First-principles data

compound & space group & system & theory & remark & result \\
\hline
Cu2MgO4 & Pbcm & - & HSE06 hybrid DFT & - & computed E$_g$^dir 2.03 eV; computed E$_g$^SOC 1.93 eV \\
tungsten & - & dilute Hf impurity & r2SCAN meta-GGA & it replaces W & heat of solution with respect to the pure elemental solute -0.13 eV; solution energy at the solubility limit 0.37 eV; change in volume on solute incorporation 3.5 Å³ per solute atom; binding energy E$_b$ of the most strongly bound adjacent solute–vacancy pair 0.14 eV \\
Na2PbPuF8 & Pmmm & - & r2SCAN meta-GGA & - & hull distance 30 meV/atom; cohesion energy 4.55 eV/atom; D$_{calc}$ 6.10 g/cm^3; E$_{form}$ (SOC) -3.247 eV/atom \\
HfSe$_3$(001) (P2$_1$/m)/SnWO$_4$(010) (Pnna) interface & - & - & r2SCAN+rVV10 with HSE06 band edges & - & valence-band edge of HfSe$_3$ above that of SnWO$_4$ -0.33 eV; conduction-band edge of HfSe$_3$ above that of SnWO$_4$ -1.28 eV \\
Cs2SiF6 & Fm-3m & - & r2SCAN + SOC & - & spin-orbit split-off energy 0.033 eV; energy separation of the spin-split valence bands 0.00 meV; coefficient α of the SOC-induced valence-band spin splitting 0.00 eV Å; conduction-band spin splitting 0.00 meV; k-linear conduction-band spin-splitting coefficient 0.00 eV Å \\
full-Heusler Co$_2$TiSn & - & - & r2SCAN, for the best-conducting or the mean polarisation & above a zero of ε1 at 0.59 eV that is too damped to count & first plasmon energy E$_p$ (best-conducting or mean polarisation) 15.62 eV \\
cubic K1 O6 Rb1 U2 & #225 & - & DFT (PBEsol) & - & largest single-site spin moment (m$_{max}$) 0.846 Bohr magnetons \\
AgHfGe2O7 & C2 & - & r2SCAN meta-GGA & - & electric field gradient V$_{zz}$ at Ag -11.7 ×10²¹ V/m²; (V$_{xx}$ − V$_{yy}$)/V$_{zz}$ at the Ag site 0.15; electric field gradient V$_{zz}$ at Hf 14.6 ×10²¹ V/m²; (V$_{xx}$ − V$_{yy}$)/V$_{zz}$ at the Hf site 0.23; Hf quadrupolar coupling constant C$_Q$ (absolute value) 1189 MHz; highest-frequency Hf NQR line 253 MHz \\